{"formula": "Ba2Cd2P2BrCl", "sg": "Pm", "xc": "rev-vdW-DF2", "cell volume V (8 atoms) [Å³]": 240.7}
{"formula": "MgAu2AgAl2", "sg": "P-3m1", "xc": "r2SCAN", "unit-cell volume [Å³]": 100.7, "number of formula units Z": 1}